DFT results

orthorhombic perovskite LaInO₃ (start: r²SCAN) was studied in G0W0@r²SCAN, where its smallest vertical quasi-particle gap at the G₀W₀ level with an r²SCAN reference equals 4.73 eV and its minimum direct gap minus fundamental gap from G0W0 on top of r2SCAN equals 0.00 eV.
Zn2As2O7 (C2/c) was studied in G0W0@r²SCAN, where its smallest vertical quasi-particle gap at the G₀W₀ level with an r²SCAN reference equals 5.29 eV and its minimum direct gap minus fundamental gap from G0W0 on top of r2SCAN equals 0.14 eV.
Li₄ZrO₃(O₂) (C2/m) (start: r²SCAN) was studied in G0W0@r²SCAN, where its smallest vertical quasi-particle gap at the G₀W₀ level with an r²SCAN reference equals 6.35 eV and its minimum direct gap minus fundamental gap from G0W0 on top of r2SCAN equals 0.29 eV.